Q: What does EAM (force field) give for MgTiPd<sub>2</sub> (#71)?
A: The mean atomic volume is 17.2 Å³ per atom.

Task: estimate the HSE06 with spin-orbit coupling where it matters, at 300 K result for LiSbO<sub>2</sub> (#15).
Answer: valence-band DOS effective mass m<sub>d</sub>* from HSE06 5.91 m0